Computed values

Cu2GeSb2 [I-42d] by DFT-HSE06 (remark: doubtful: it includes the strain energy of another functional's geometry) → E_f 0.18 eV per atom
orthorhombic lanthanum indium oxide by SCAN → E_f -2.81 eV per atom